PBEsol predicts that CaCu2Zn3 [P6/mmm] has a cell volume V of 94.69 Å³, a number of atoms in the cell of 6 and a volume per atom of 15.78 Å³.

SevenNet-0 (machine-learned potential) predicts that chromium(II) chloride [Pnn2] has a cell volume V (6 atoms) of 148.9 Å³.